Calculated properties

formula, space group, system, theory, a-axis lattice thermal conductivity of a single 100 nm grain [W/mK], intragrain lattice thermal conductivity along b for a grain size of 100 nm [W/mK], c-axis lattice thermal conductivity of a single 100 nm grain [W/mK]
NiTaO4 (nickel tantalum oxide), #13, 300 K, r2SCAN+U, 5.8, 4.4, 5.7